MgZnSe2 [No. 26], electron self-trapping by r2SCAN+rVV10 (remark: no self-trapped carrier was found) -> trapping energy 0.00 eV
tritin tetraoxide [No. 14], electron self-trapping by r2SCAN+rVV10 (remark: no self-trapped carrier was found) -> trapping energy 0.00 eV
Sr4AlNbO8 [No. 14], electron self-trapping by r²SCAN -> trapping energy 0.65 eV
Sr6ScAl(BO3)6 [R-3], self-trapped electron by r²SCAN -> trapping energy 1.24 eV, level below conduction band 2.52 eV, distortion energy 1.28 eV
gallium monoselenide [No. 187], electron self-trapping by r2SCAN+rVV10 (remark: no self-trapped carrier was found) -> trapping energy 0.00 eV
PdSe2 [P21/c], self-trapped hole by r2SCAN+rVV10 (remark: no self-trapped carrier was found) -> trapping energy 0.00 eV
Ba2CaAl2P4 [No. 12], self-trapped hole (STH) by r2SCAN+rVV10 (remark: no self-trapped carrier was found) -> trapping energy 0.00 eV
Ca3Si8P14 [P21/c], self-trapped hole by r²SCAN (remark: no self-trapped carrier was found) -> trapping energy 0.00 eV
CdZnTe2 [P-4m2], self-trapped electron by r2SCAN+rVV10 (remark: no self-trapped carrier was found) -> trapping energy 0.00 eV
ZnPdF6 [No. 148], electron self-trapping by r²SCAN -> trapping energy 0.69 eV, level below conduction band 1.55 eV, distortion energy 0.86 eV, hopping barrier 0.29 eV
Cu2ZnSnSeS3 [No. 1], electron self-trapping by r²SCAN (remark: no self-trapped carrier was found) -> trapping energy 0.00 eV
Ga7AlO12 [No. 2], self-trapped hole (STH) by r²SCAN -> trapping energy 0.63 eV, level above valence band 1.80 eV, distortion energy 1.17 eV